Sc2Te3 (Fddd) by r2SCAN+rVV10 => elastic constant (C44) 24.6 GPa, elastic constant (C55) 31.3 GPa, elastic constant (C66) 25.4 GPa
BaTiS3 (Cmc2_1) by r²SCAN (remark: elastically unstable) => elastic constant (C11) 87.2 GPa, elastic constant (C12) 30.6 GPa, elastic constant (C13) 13.6 GPa, elastic constant (C22) 81.7 GPa, elastic constant (C23) 16.2 GPa, elastic constant (C33) 109 GPa
Mn3Pd4Sn (I4/mmm) by r²SCAN => elastic constant (C11) 184 GPa, elastic constant (C12) 95.1 GPa, elastic constant (C13) 127 GPa, elastic constant (C33) 182 GPa, elastic constant (C44) 84.9 GPa, elastic constant (C66) 67.8 GPa
BaCoGa3 (Pm-3m) by r²SCAN => elastic constant (C11) 172 GPa, elastic constant (C12) 19.3 GPa, elastic constant (C44) 35.3 GPa
Nb3CrMn2 (P4/mmm) by r²SCAN => elastic constant (C11) 412 GPa, elastic constant (C12) 120 GPa, elastic constant (C13) 116 GPa, elastic constant (C33) 392 GPa, elastic constant (C44) 71.0 GPa, elastic constant (C66) 71.7 GPa
ullmannite-type BiIrTe by r²SCAN => elastic constant (C11) 242 GPa, elastic constant (C12) 59.0 GPa, elastic constant (C44) 65.2 GPa
La3CoGe (P21/m) by r²SCAN => elastic constant (C44) 5.4 GPa, elastic constant (C55) 8.6 GPa, elastic constant (C66) 26.0 GPa, elastic constant (C15) -0.4 GPa, elastic constant (C25) 0.1 GPa, elastic constant (C35) -5.2 GPa
ZnMnAl4Se8 (C2) by r²SCAN => elastic constant (C46) 0.0 GPa
Sr6N2Te3 (I4/mmm) by r2SCAN+rVV10 => elastic constant (C11) 69.9 GPa, elastic constant (C12) 37.2 GPa, elastic constant (C13) 19.8 GPa, elastic constant (C33) 77.9 GPa, elastic constant (C44) 17.1 GPa, elastic constant (C66) 36.0 GPa
Ba2MgZn5 (P1) by r²SCAN => elastic constant (C11) 35.5 GPa, elastic constant (C12) 24.9 GPa, elastic constant (C13) 28.8 GPa, elastic constant (C22) 69.2 GPa, elastic constant (C23) 18.0 GPa, elastic constant (C33) 62.1 GPa
Ag2InAlSe4 (I-4) by r2SCAN+rVV10 and r2SCAN => elastic constant (C16) 0.4 GPa
Lu5Ru2O12 (C2/m) by r²SCAN => elastic constant (C11) 338 GPa, elastic constant (C12) 103 GPa, elastic constant (C13) 130 GPa, elastic constant (C22) 344 GPa, elastic constant (C23) 94.7 GPa, elastic constant (C33) 311 GPa